[a fit to the RPA's screening (on r2SCAN's bands)] AgMg2AlS4 [Pmn21, orthorhombic]: inverse range of the screening = 1.23 Å⁻¹